We ran r²SCAN+rVV10 on β-silver iodide and found that its conventional cell volume is 138.4 Å³ and its number of formula units Z is 2.